Computed values

r2SCAN+rVV10 predicts that Rb2Mn3Se4 (Ibam) has a stiffness coefficient c44 of 16.3 GPa, a stiffness coefficient c55 of 14.0 GPa and a stiffness coefficient c66 of 19.4 GPa. r2SCAN+rVV10 with HSE06 band edges gives the rhombohedral AlF3(01-12)/rhombohedral BaSnF6(01-12) interface, coincidence cell 2 a valence-band edge of AlF3 above that of BaSnF6 of -0.0815 eV and a conduction-band edge of AlF3 above that of BaSnF6 of 2.91 eV. HSE predicts that the (110) surface plane of MnGa2F6 (C2/c, #15) (outermost layer F, subsurface Ga and F, from the bulk band edges) has a conduction band minimum below the vacuum level of 3.4 eV. r²SCAN gives Sc4Pd2Zn5 (P2/m, #10) a Fermi-level density of states of 0.58 per eV per atom. r²SCAN predicts that DyRu2Si2 (I4/mmm, #139) has a bulk resistivity times mean free path along the axis where the product is largest of 16.2 ×10⁻¹⁶ Ω m². r²SCAN gives Ca2Pt3GeSi4 (P-4m2, #115) a mean Ca Bader volume of 13.0 Å3, a mean Pt Bader volume of 25.9 Å3, a mean Ge Bader volume of 18.7 Å3 and a mean Si Bader volume of 13.6 Å3. SevenNet-0 (machine-learned potential) gives CdAl4P4Te (R3m, #160) (-2% strain applied along the [11-20] axis) a wavenumber of the lowest-lying optical phonon at the Brillouin zone centre (negative if imaginary) of 27.39 1/cm. HSE predicts that SrRh2SiGe (P4/nmm, #129) (remark: doubtful) has a density of states within about 0.2 eV of the Fermi energy of 0.406 states/eV per atom. r²SCAN gives YRh2GeSi (I4mm, #107) a superconducting gap Δ of 0.034 meV, a λL of 55 nm, a ξ of 2100 nm, a Sommerfeld constant γ including the electron-phonon factor (1 + λ) of 8.3 mJ/(K² mol of formula units), a spin-summed density of states at the Fermi energy of 0.51 per eV per atom and a plasma frequency ωp of 4.2 eV. DFT-LDA predicts that rock-salt SrO (Fm-3m) has a polycrystalline Poisson's ratio ν (Hill average) of 0.244, a polycrystalline longitudinal sound velocity of 6.018 km s⁻¹, a transverse acoustic velocity vT in polycrystalline form of 3.502 km s⁻¹ and a θD from the mean sound velocity of 455.4 K. In experiments on it, the Poisson's ratio is 0.212 (300 K, Hill average of single-crystal elastic constants), the longitudinal speed of sound is 5.77 km/s (rock salt, polycrystal), the transverse speed of sound is 3.49 km/s (240 K, Hill average of single-crystal elastic constants) and the Debye temperature is 438.1 K (rock salt, 298 K, from elastic constants, Hill average of single-crystal elastic constants, ultrasonic pulse). r²SCAN predicts that La3NS3 (Pnma, #62) (absolute temperature 600 K) has a cubic anharmonic force as a percentage of the harmonic force at classical thermal displacements of 22, a 100 × τ_4ph⁻¹/τ_total⁻¹ for heat-carrying modes of 11 and an off-diagonal contribution to lattice thermal conductivity in percent of 21. r²SCAN gives MgPd2Ga5 (Immm, #71) an avg. Bader charge (Mg) of 1.57 e, an avg. Bader charge (Pd) of -1.19 e and an avg. Bader charge (Ga) of 0.16 e. r2SCAN+rVV10 predicts that BaGa2As2 (P21/c) (at 600 K) has a frequency below which phonons contribute 50% of κL in 100 nm grains of 39 1/cm and a frequency below which phonons contribute 90% of κL in 100 nm grains of 88 1/cm. r²SCAN predicts that Mn3Co5 (Cmmm, #65) has an unscreened free-electron (Drude) plasma energy of 4.14 eV, a minimum Drude plasma frequency over polarization directions of 4.06 eV, a lowest-energy plasmon of 9.10 eV, a plasmonic figure of merit −ε′/ε″ at 633 nm of 0.33, a solar energy absorption of an opaque layer of 40 % and a visible light transmission (VLT) through a 10 nm film of 26 %. SevenNet-0+D3(BJ) (machine-learned potential) gives Y4O4I3Br (Cm) a wavenumber of the lowest-lying optical phonon at the Brillouin zone centre (negative if imaginary) of -43.13 1/cm. r²SCAN predicts that Y3RhCu2 (P-3m1, #164) has a bulk elastic modulus of 87 GPa. r²SCAN predicts that SrTe2F11 (Ibam, #72) has a net spin moment of 0.0 Bohr magnetons per atom. r²SCAN gives Hf2WZn (P4/mmm, #123) a lightness in the CIE L*a*b* color space of 72, a CIELAB a* of 2, a CIELAB b* of 1 and a CIELAB chroma C* of 2. r2SCAN+rVV10 gives simple cubic Bi (Pm-3m) an absorption cross section per unit volume of a small sphere in water from 400 to 700 nm of 1.1 μm²/μm³ and an absorption cross section per unit volume of a small sphere in water from 700 to 1350 nm of 0.18 μm²/μm³. r2SCAN+rVV10 with HSE06 band edges gives a vacant aluminum site (Va_Al) in ordered Ga0.75Al0.25Sb (P-43m, #215) (growth conditions giving the lowest defect formation energy) (remark: further charges may be stable) a formation energy for EF in the middle of the band gap of 1.82 eV. r²SCAN predicts that ZnIn2TiO6 (R3, #146) has a first-order pressure coefficient of the electronic gap of 15.0 meV/GPa, a theoretical volume deformation potential of the band gap aV of -1.74 eV and a bulk modulus (K) of 116 GPa. GGA-PBEsol predicts that the (101) surface of MnAl (P4/mmm) (6.4 Å film) has an average distance from each atom to its closest neighbor of 2.560 Å, a film thickness measured between the outermost atomic centers of 4.487 Å and a minimum atomic pair distance r_min of 2.539 Å. HSE predicts that Sc3In2Al2N7 (R-3m) (+1% biaxial strain in the (0001) plane) has a wavenumber of the lowest-lying optical phonon at the Brillouin zone centre (negative if imaginary) of 75.74 1/cm. r2SCAN+rVV10 gives anti-ThCr2Si2-type Gd2BiO2(001) deposited on tetragonal Sr2ZnN2(001) (remark: this method failed a lab check: work of separation) a work of separation per unit area of 1.45 J/m². revTPSS predicts that In2ZnHfN4 (Pm, #6) has a theoretical Eg^dir of 0.466 eV. r2SCAN+rVV10 predicts that CsLuS2 (P6_3/mmc, #194) has an energy above the hull (EAH) of 0.0 meV atom⁻¹, an energy of cohesion of 5.00 eV atom⁻¹ and a calculated density of 5.67 g cm⁻³. HSE predicts that Ba2VF8 (C2/m) has a magnitude of the largest V magnetic moment within atomic spheres of 0.78 Bohr magnetons. r²SCAN gives La2Mg4PdPt (Amm2, #38) a bulk elastic modulus of 60 GPa. PBEsol+DMFT predicts that CuCoSnSe4 (Imma) (on the lattice of CuCoSnS4) has a largest screened d-shell local moment in the paramagnetic phase of 0.095 Bohr magnetons, a largest instantaneous d-shell magnetic moment of 1.293 Bohr magnetons and a mass enhancement m*/m of 1.125. r2SCAN+D3(BJ) gives BiSnPS6 (R3, #146) (+3% (0001) biaxial strain) a cell volume per atom of 22 Å³ per atom. AM05 gives LaNiZnGe2 (I-4m2, #119) a density of states within about 0.2 eV of the Fermi energy of 0.286 states/eV per atom. r²SCAN gives Rh4Pd (Immm) a formation enthalpy of 0.1 eV atom⁻¹.